cubic RuTe₂(110)/cubic GaP(110) heterojunction | r²SCAN+rVV10 with HSE06 band edges | valence band offset of RuTe₂ with respect to GaP -0.38 eV | conduction band offset of RuTe₂ with respect to GaP -1.89 eV
Cr₂GaC in #194, at 600 kelvin | r²SCAN (remark: metallic, and in good metals electrons carry most of the heat; the lattice part leaves out scattering by electrons, so may be too high) | lattice heat conductivity 6.3 W/mK | kL (no isotope scattering) 6.4 W/mK | phonon thermal conductivity for a grain size of 100 nm 5.0 W/mK | phonon thermal diffusivity 1.9 mm²/s | heat capacity at constant volume (Cv) 3.28 MJ/(m³ K) | specific-heat-weighted anharmonic phonon linewidth in percent of frequency 1.8
BaAuGaSn2 in I4mm | PET-OMat-S (machine-learned potential) | softest optical mode frequency at q = 0 (negative if unstable) 46.57 cm⁻¹
Cs₂CuF₄ in #64, at 300 kelvin | r²SCAN | median mean free path of heat-carrying phonons 16 nm | thermal-conductivity-weighted median phonon group velocity 1.5 km/s | median relaxation time of heat-carrying phonons 10 ps
rock salt ScP in #225 | r²SCAN | Im ε_inter at ħω = 0.5 eV 2.3 | Im ε_inter at ħω = 0.75 eV 0.43 | Im ε_inter at ħω = 1 eV 4.0 | Im ε_inter at ħω = 1.25 eV 16 | Im ε_inter at ħω = 1.5 eV 16 | Im ε_inter at ħω = 2 eV 14
Sc₈Si₃Te₄Se in #166 | r²SCAN | Im ε_inter at ħω = 0.5 eV 2.4 | Im ε_inter at ħω = 0.75 eV 3.5 | Im ε_inter at ħω = 1 eV 8.1 | Im ε_inter at ħω = 1.25 eV 12 | Im ε_inter at ħω = 1.5 eV 14 | Im ε_inter at ħω = 2 eV 13
half-Heusler HfPtGe in F-43m, elements: metals | r²SCAN | lowest antisite pair formation energy 4.24 eV
Mg2In3TiS8 in R-3m | r²SCAN | magnetic moment per atom 0.07 μ_B/atom
Mg2Pt5B in I4mm | r²SCAN | compression modulus 151 GPa
Ag₈Au₂Ga in #12 | r²SCAN | partial DOS of Ag 4d states at EF per eV and Ag atom 0.048 | partial DOS of Au 5d states at EF per eV and Au atom 0.069 | partial DOS of Ga 4s states at EF per eV and Ga atom 0.12 | partial DOS of Ga 4p states at EF per eV and Ga atom 0.58
Mo₂CoB₂ in #71 | HSE | softest optical mode frequency at q = 0 (negative if unstable) 214.0 cm⁻¹
Ca₂Zn₂Al in #71 | r²SCAN | formation energy from the elements -0.33 eV per atom
wolframite-type NaScW₂O₈ | r²SCAN | W–O nearest-neighbor distance 1.73 angstrom | Sc–O nearest-neighbor distance 2.03 angstrom | Na–O nearest-neighbor distance 2.33 angstrom
KPbMoF₆ in #163 | r²SCAN+U shifted to the HSE06 gap | energy at which direct absorption first reaches 1 per micrometre 3.69 eV | calculated onset–gap separation (E_onset − E_gap) 0.09 eV | energy at which direct absorption first reaches 10 per micrometre 5.78 eV | direct absorption coefficient at 589 nm 0.00 per μm | ideal solar cell efficiency for a 0.5 μm thick absorber with direct absorption only 0.5 %
Rb₂W₂O₃(O₂)₄·3H₂O in #2, (01-1) surface | r²SCAN | surface energy γ 0.14 J m⁻²
spinel CdFe₂O₄ | r²SCAN+U | compression modulus 170 GPa
TiRh₅ in #65 | r²SCAN | 3d-projected electron count per Ti site in the occupied bands 2.7 | centre of gravity of the occupied Ti 3d states with respect to the Fermi energy -2.40 eV | 4d-projected electron count per Rh site in the occupied bands 8.2 | centre of gravity of the occupied Rh 4d states with respect to the Fermi energy -2.87 eV
La₉Co₂In₃ in #164 | r²SCAN | compression modulus 38 GPa
Na₂NpO₂Br₄ in #12 | r²SCAN+rVV10 shifted to the HSE06 gap | calculated onset–gap separation (E_onset − E_gap) 0.32 eV | energy at which direct absorption first reaches 10 per micrometre 3.56 eV | direct absorption coefficient at 589 nm 0.00 per μm | ideal solar cell efficiency for a 0.5 μm thick absorber with direct absorption only 4.6 %
K₃Pb₂Cl₈ in #2 | r²SCAN+rVV10 | modulus of rigidity 5.4 GPa | modulus of elasticity in tension 13.3 GPa | Poisson's ratio σ 0.24 | D_calc 2.86 g cm⁻³ | bulk modulus under hydrostatic loading 7.5 GPa | universal anisotropy 1.4
ZnGa₂SnO₆ in #146 | HSE (remark: doubtful) | harmonic average of the effective mass of holes over crystal directions 2.276 m_0
NaSb3O4Br2 in Amm2 | r²SCAN | electron effective mass for density of states calculations 0.65 m_0 | Nc at 300 K 1.3e+19 cm^-3 | splitting between the lowest and second-lowest conduction bands 0.57 eV | hole eff. mass 1.2 m_0 | hole DOS effective mass 2.0 m_0 | effective density of states in the valence band at 300 K 7e+19 cm^-3
Sr2Ni(PO4)2 in P21/c, (100) surface, ending in half a plane of Sr2O2 over PO | r²SCAN+U | Sr surface-atom displacement along the outward normal, referenced to the slab center -0.23 angstrom | O surface-atom displacement along the outward normal, referenced to the slab center 0.08 angstrom
SrCuP₂ in #63 | r²SCAN | formation energy from the elements -0.70 eV per atom